DFT results

formula, symmetry, experiment, functional, remark, magnetization M [μB per atom]
RhLaSiH, P4/nmm, -, r²SCAN, -, 0.00
LuTiVB6, P-6m2, -, r²SCAN, -, 0.00
silver(II) oxide, C2/c, -, r²SCAN+rVV10, -, 0.00
MoNbTi₆, R3̄m, -, r²SCAN, the magnetic order is undecided, 0.00
HfMnCsAsS₂, Cmcm, -, r²SCAN+rVV10, -, 0.00
CoMgGe, P4/nmm, -, GGA-PBE, -, 0.00
IrV₆Si, Pm3̄, -, r²SCAN, -, 0.00
sulvanite NbCu₃Te₄, P4̄3m, -, r²SCAN+D4, -, 0.00
AgTi₂Si, P4/mmm, -, r²SCAN, -, 0.00
IrLaS₆, R3̄, -, r²SCAN, -, 0.00
scandium sesquichloride, C2/m, -, r²SCAN+rVV10, -, 0.00
NbRb₂ClF₆, Fmm2, -, r²SCAN+rVV10, -, 0.00
Co₂Nb₄C, Fd3̄m, -, r²SCAN, -, 0.51
Pt₂CeSi₂, P4/nmm, -, r²SCAN, -, 0.00
NiScSi₂, Pnma, -, r²SCAN, -, 0.00
GaLiSi, P6̄m2, -, r²SCAN, -, 0.00
ZrO(SO4), Cmc21, -, r²SCAN+D4, -, 0.00
HgCsCl₃, I4/mmm, -, r²SCAN+rVV10, -, 0.00
manganese ferrite, I2₁2₁2₁, "MnFe2O4 (spinel, Fd-3m): saturation moment per atom = 0.714 μB", r²SCAN+U, -, 0.00
AlHo₂Li, Fm3̄m, -, r²SCAN, 4f moments left out, 0.00
Na2HgSe2, Ibam, -, r²SCAN+rVV10, -, 0.00
Cs2U2O7, C2/m, -, r²SCAN+U, -, 0.00
Mo₄Ti₃B₈C₂, Immm, -, r²SCAN, -, 0.00
FeCo3NiAl3, R-3m, -, r²SCAN, -, 0.75